Computed values

When Tc₂CsAs₂ (space group I4/mmm, #139) is calculated with r²SCAN, the density is 6.61 g/cm³, the cohesive energy is 4.16 eV/atom and the states at Fermi level is 0.485 per eV per atom.
When Be₂Ti₂C₃ (space group R3̄m, #166) is calculated with r²SCAN, the density is 4.08 g/cm³, the energy above competing phases is 9 meV/atom, the cohesive energy is 6.36 eV/atom and the states at Fermi level is 0.11 per eV per atom.
We ran r²SCAN on MnCoRuGe (space group F-43m) and found that its density is 9.36 g/cm³, its energy above competing phases is 58 meV/atom, its cohesive energy is 4.79 eV/atom and its states at Fermi level is 0.34 per eV per atom.
When OsCuK₂O₆ (space group I4/mmm, #139) is calculated with r²SCAN, the density is 5.60 g/cm³, the energy above competing phases is 83 meV/atom and the cohesive energy is 4.35 eV/atom.
When GdAu4Zn2 (space group I4/mmm) is calculated with r²SCAN, the density is 14.00 g/cm³, the cohesive energy is 3.49 eV/atom and the states at Fermi level is 0.41 per eV per atom.
When ScFe₂S₄ (space group C2/m, #12) is calculated with PBE, the density is 3.12 g/cm³, the energy above competing phases is 144 meV/atom, the cohesive energy is 4.62 eV/atom and the states at Fermi level is 0.55 per eV per atom.
When Mo₂La₄O₉ (space group I4̄, #82) is calculated with PBE, the density is 6.09 g/cm³, the energy above competing phases is 44 meV/atom and the cohesive energy is 6.71 eV/atom.
When SnZnIrLu (space group F4̄3m, #216) is calculated with r²SCAN, the density is 12.68 g/cm³, the cohesive energy is 4.49 eV/atom and the states at Fermi level is 0.391 per eV per atom.
We ran r²SCAN on Al₈CuFe₄ (space group I4/mmm, #139) and found that its density is 5.13 g/cm³, its energy above competing phases is 4 meV/atom, its cohesive energy is 4.19 eV/atom and its states at Fermi level is 0.13 per eV per atom.
We ran r²SCAN on Cu₂Ti₃P₄ (space group P3̄m1, #164) and found that its density is 4.85 g/cm³, its energy above competing phases is 30 meV/atom, its cohesive energy is 4.82 eV/atom and its states at Fermi level is 0.39 per eV per atom.
When Ag2HgI4 (space group I-4) is calculated with r2SCAN+rVV10, the density is 6.03 g/cm³, the energy above competing phases is 5 meV/atom and the cohesive energy is 2.13 eV/atom. As measured, Ag2HgI4 (I-4) has a density of 6.02 g/cm³.
We ran r2SCAN+rVV10 on SnPb₂GeTe₄ (space group P4/mmm, #123) and found that its density is 7.29 g/cm³, its energy above competing phases is 56 meV/atom, its cohesive energy is 3.24 eV/atom and its states at Fermi level is 0.01 per eV per atom.
When AlNiMn₂ (space group P4/mmm, #123) is calculated with PBE, the density is 6.83 g/cm³, the energy above competing phases is 99 meV/atom, the cohesive energy is 4.23 eV/atom and the states at Fermi level is 0.96 per eV per atom.
When Y₂P (space group R3̄m, #166) is calculated with r2SCAN+rVV10, the density is 4.21 g/cm³, the energy above competing phases is 67 meV/atom, the cohesive energy is 5.27 eV/atom and the states at Fermi level is 0.80 per eV per atom.
When GdSbO2Br2 (space group P4mm) is calculated with r2SCAN+rVV10, the density is 6.65 g/cm³ and the cohesive energy is 4.79 eV/atom.
When MgCu4Sn (space group F-43m) is calculated with r²SCAN, the density is 7.73 g/cm³, the energy above competing phases is -23 meV/atom, the cohesive energy is 3.54 eV/atom and the states at Fermi level is 0.14 per eV per atom.
When MgZnSi2O6 (space group P21/c) is calculated with r²SCAN, the density is 3.82 g/cm³ and the cohesive energy is 5.71 eV/atom.
When Sn₂NaSb₂ (space group R3̄m, #166) is calculated with r2SCAN+rVV10, the density is 5.54 g/cm³, the energy above competing phases is 0 meV/atom, the cohesive energy is 2.93 eV/atom and the states at Fermi level is 0.45 per eV per atom.
We ran r²SCAN on RuTaNbC (space group P6̄m2, #187) and found that its density is 11.66 g/cm³, its mean distance to the nearest neighbour is 2.322 Å, its lattice constant a is 3.065 Å, its lattice constant c is 13.55 Å and its mean distance from the Ta site to its 3 nearest neighbours is 2.173 Å.
When AlBaSiH (space group P3m1, #156) is calculated with r2SCAN+rVV10, the density is 3.83 g/cm³, the energy above competing phases is -77 meV/atom and the cohesive energy is 3.84 eV/atom.
When Gd4C2OF2 (space group P-3m1) is calculated with r2SCAN+rVV10, the density is 8.15 g/cm³, the cohesive energy is 6.36 eV/atom and the states at Fermi level is 0.03 per eV per atom.
We ran r2SCAN+rVV10 on CdNdOBr₃ (space group P3̄m1, #164) and found that its density is 5.47 g/cm³ and its energy above competing phases is 37 meV/atom.
When NbSe₂ (space group Fd3̄m, #227) is calculated with r²SCAN, the density is 6.15 g/cm³, the energy above competing phases is 98 meV/atom, the cohesive energy is 4.74 eV/atom and the states at Fermi level is 0.58 per eV per atom. Experiment gives NbSe2 (hexagonal, high-temperature form) a density of 6.46 g/cm³.
When NaSi (space group C2/c) (no spin) is calculated with r²SCAN, the density is 1.79 g/cm³ and the cohesive energy is 2.94 eV/atom.